{"formula": "trigonal Y2ZnGa3", "sg": "P3m1", "xc": "r²SCAN", "energy above hull [meV/atom]": 35, "cohesive energy [eV/atom]": 3.73, "states at Fermi level [per eV per atom]": 0.47, "unenhanced Sommerfeld coefficient [mJ/(mol K²)]": 6.66, "density [g/cm³]": 6.21}